{"formula": "rhombohedral AgO3Ta", "sg": "R3c, No. 161", "xc": "HSE06+D3", "unit cell volume (hexagonal axes) [Å³]": 356.1, "number of atoms in the cell": 30}
{"formula": "Ta5W3", "sg": "Cmmm, No. 65", "xc": "DFT (r2SCAN)", "unit cell volume (Z = 2) [Å³]": 273.5}
{"formula": "Ba2InSbTe5", "sg": "Cmc21, No. 36", "xc": "DFT-PBEsol", "unit cell volume (Z = 4) [Å³]": 1265, "volume per atom [Å³]": 35.15}
{"formula": "rutile O2V", "xc": "DFT-PBE", "unit cell volume [Å³]": 60.36, "number of atoms in the cell": 6, "volume per atom [Å³]": 10.06}
{"formula": "Rh2SnY", "sg": "P63/mmc, No. 194", "xc": "PET-OMAD-S (machine-learned potential)", "unit cell volume [Å³]": 150.9, "number of formula units Z": 2}
{"formula": "FePd8", "sg": "I4/mmm, No. 139", "xc": "SevenNet-l3i5 (machine-learned potential)", "unit cell volume (18 atoms) [Å³]": 268.2}
{"formula": "BaNiZn2", "sg": "R3m, No. 160", "xc": "PET-OMat-S (machine-learned potential)", "unit cell volume (hexagonal axes, Z = 3) [Å³]": 277.8, "volume per atom [Å³]": 23.15}
{"formula": "Tb5Zn4Tl", "sg": "R-3m", "xc": "DFT (r2SCAN)", "unit cell volume (hexagonal axes) [Å³]": 708.0, "number of atoms in the cell": 30}
{"formula": "RuGa2", "sg": "Fddd", "xc": "DFT-PBEsol", "unit cell volume (Z = 8) [Å³]": 333.2}
{"formula": "Co2Ni2GeSi3", "sg": "Amm2", "xc": "MACE-MPA-0 (machine-learned potential)", "remark": "doubtful: it relaxed to a cell whose proportions differ from the given one's by over 8%", "unit cell volume [Å³]": 188.9, "number of atoms in the cell": 16}
{"formula": "BrCdCl5Fr2Mn", "sg": "Cm, No. 8", "xc": "DFT-PBEsol", "unit cell volume (20 atoms) [Å³]": 601.8}
{"formula": "Li3Pd2PtSi3Y3", "sg": "Cc, No. 9", "xc": "SOGGA11", "unit cell volume [Å³]": 809.2, "number of formula units Z": 4, "volume per atom [Å³]": 16.86}
{"formula": "PbAl2ZrO6", "sg": "P4/mmm", "xc": "DFT-PBEsol", "unit cell volume (Z = 1) [Å³]": 101.0, "volume per atom [Å³]": 10.10}
{"formula": "AsBa2CdNaS3Sr", "sg": "R3m, No. 160", "xc": "DFT (r2SCAN)", "unit cell volume (hexagonal axes) [Å³]": 773.8, "number of formula units Z": 3}
{"formula": "CoO4S", "sg": "Cmcm, No. 63", "xc": "DFT-PBEsol", "unit cell volume (24 atoms) [Å³]": 262.1, "volume per atom [Å³]": 10.92}
{"formula": "wurtzite SeZn", "sg": "P63mc, No. 186", "xc": "DFT-PBE", "unit cell volume (4 atoms) [Å³]": 94.01}
{"formula": "B4O12V3Y", "sg": "R32, No. 155", "xc": "PBE+U", "unit cell volume (hexagonal axes, Z = 3) [Å³]": 623.4}
{"formula": "ReS35W18", "sg": "P3m1, No. 156", "xc": "r2SCAN+rVV10", "unit cell volume (54 atoms) [Å³]": 967.1}
{"formula": "FeNaO3", "sg": "R-3, No. 148", "xc": "DFT-PBEsol", "unit cell volume (hexagonal axes) [Å³]": 327.3, "number of formula units Z": 6}
{"formula": "Hf5Te", "sg": "C2/m, No. 12", "xc": "r2SCAN+D3(BJ)-ATM", "unit cell volume [Å³]": 263.1, "number of formula units Z": 2}
{"formula": "AcCsSSe", "sg": "R3m, No. 160", "xc": "DFT-PBEsol", "unit cell volume (hexagonal axes, 12 atoms) [Å³]": 426.9}
{"formula": "hexagonal delafossite CuO2Y", "xc": "DFT-PBE", "unit cell volume (8 atoms) [Å³]": 125.1}
{"formula": "MgO3Sn2", "sg": "P3m1, No. 156", "xc": "CHGNet 0.3.0 (machine-learned potential)", "unit cell volume (6 atoms) [Å³]": 104.7}
{"formula": "I6PbTh", "sg": "R-3, No. 148", "xc": "r2SCAN+rVV10", "unit cell volume (hexagonal axes) [Å³]": 1061, "number of formula units Z": 3}